First-principles data

Within r²SCAN, hexagonal Al3 Hf2 Zn1 (P6<sub>3</sub>/mmc, #194) is found to have a maximum ρλ over the transport axes of 24.1 ×10⁻¹⁶ Ω m².
Nb4InSnC2 (P-6m2) was studied in r²SCAN, where its maximum ρλ over the transport axes equals 44.0 ×10⁻¹⁶ Ω m².